DFT results

With r2SCAN, we obtain for ZnCuIrTi (space group I-4m2, No. 119) an interband ε2 (3 eV) of 19 and an interband ε2 (5 eV) of 9.3.
Calculations on PtLaAs (space group P6_3/mmc, No. 194) with SevenNet-0 (machine-learned potential) yield a lowest optical phonon at the zone centre (negative if imaginary) of 22.32 cm⁻¹.